First-principles data

r²SCAN+rVV10 run on YLa3Sr3Te8 (R-3m, No. 166) finished: cell volume per atom = 37 A^3/atom